Calculated properties

| formula | symmetry | theory | result |
|---|---|---|---|
| Mg2IrH7 | Fm-3m, cubic | r2SCAN | unit cell volume 294.0 Å³; number of formula units Z 4 |
| NaBC4N4 (sodium tetracyanidoborate) | Fd-3m, cubic | HSE06 | unit cell volume (80 atoms) 1654 Å³ |